Calculated properties

## GaInAs2 (space group Pmc21), (110) surface, 10.7 Å film
DFT (r2SCAN) results
surface energy: 0.52 J m⁻²

## Co<sub>5</sub>Si(01-12) slab (space group P-3m1)
DFT (r2SCAN) results
surface energy: 2.16 J m⁻²

## Ba<sub>3</sub>PbMgUO<sub>9</sub>(102) slab (space group P4/nmm)
DFT (r2SCAN) results
surface energy: 1.07 J m⁻²

## W<sub>31</sub>Zn(110) slab (space group Fm-3m)
DFT (r2SCAN) results
surface energy: 3.44 J m⁻²

## FeB-type HfSi(001) slab, 10.4 Å film
DFT (r2SCAN) results
surface energy: 2.50 J m⁻²

## PrGaTe<sub>2</sub>(011) slab (space group P2<sub>1</sub>/m)
r²SCAN+rVV10 results
surface energy: 0.58 J m⁻²

## Ti<sub>2</sub>Ge(001) slab (space group I4/mmm), 14.3 Å film
TM results
remark: doubtful: it includes the strain energy of another functional's geometry
surface energy: 1.86 J m⁻²

## Ba(NH<sub>3</sub>)(BH<sub>4</sub>)<sub>2</sub>(100) slab (space group Pnma), top layer 2 H (out of H<sub>2</sub>B), then B (out of H<sub>2</sub>B) and H
DFT (r2SCAN) results
surface energy: 0.16 J m⁻²

## MnCoNi<sub>2</sub>(100) slab (space group I4/mmm), 3.5 Å film
DFT-LDA results
remark: doubtful: it includes the strain energy of another functional's geometry
surface energy: 3.23 J m⁻²

## IrNi4Zn5 (space group P4/mmm), (110) surface, 4.1 Å film
DFT (r2SCAN) results
remark: doubtful: it includes the strain energy of another functional's geometry
surface energy: 1.65 J m⁻²

## hexagonal GeSe(10-10) slab
r²SCAN+rVV10 results
surface energy: 0.41 J m⁻²

## Ti<sub>3</sub>Zn<sub>2</sub>Ga(110) slab (space group P4/mmm), 7.9 Å film
DFT-LDA results
remark: doubtful: it includes the strain energy of another functional's geometry
surface energy: 1.97 J m⁻²

## TiVMoCo(110) slab (space group P4mm), 8.5 Å film
DFT (r2SCAN) results
surface energy: 2.42 J m⁻²

## Cs<sub>2</sub>SiP<sub>2</sub>(130) slab (space group Ibam)
DFT (r2SCAN) results
surface energy: 0.16 J m⁻²

## Cu<sub>3</sub>Pt<sub>2</sub>GaIr<sub>6</sub>S<sub>16</sub>(100) slab (space group I-42m)
DFT (r2SCAN) results
surface energy: 0.91 J m⁻²

## chalcopyrite-type LiPN<sub>2</sub>(001) slab, top layer a half layer of N, then LiP
DFT (r2SCAN) results
surface energy: 2.63 J m⁻²

## hexagonal MnPtGa(0001) slab, top layer a half layer of Mn, then PtGa
DFT (r2SCAN) results
surface energy: 1.25 J m⁻²

## ZrRhAs(10-10) slab (space group P-62m), 22.9 Å film
DFT (r2SCAN) results
remark: doubtful: the cell's symmetry or starting geometry may have kept it from a lower structure
surface energy: 1.99 J m⁻²

## Zr<sub>4</sub>Si<sub>7</sub>(103) slab (space group P-4m2)
DFT (r2SCAN) results
surface energy: 1.76 J m⁻²

## CdAsP(11-2) slab (space group C2)
r²SCAN+rVV10 results
surface energy: 0.73 J m⁻²

## NiAs-type MnTe(20-23) slab
DFT (r2SCAN) results
surface energy: 0.40 J m⁻²

## Na2CN2 (space group C2/m), (010) surface
r²SCAN+rVV10 results
surface energy: 0.45 J m⁻²

## D022 VNi<sub>3</sub>(001) slab (space group I4/mmm), no spin
DFT (r2SCAN) results
surface energy: 2.88 J m⁻²

## Na<sub>2</sub>HgSn(111) slab (space group Cmcm)
r²SCAN+rVV10 results
surface energy: 0.49 J m⁻²